Calculations on an ultrathin sheet of ordered Mo0.75W0.25Te2 with PET-OMat-S (machine-learned potential) yield a mixing enthalpy ΔH_mix with respect to MoTe2 and WTe2 in the same 2D structure of -1.088 meV per atom.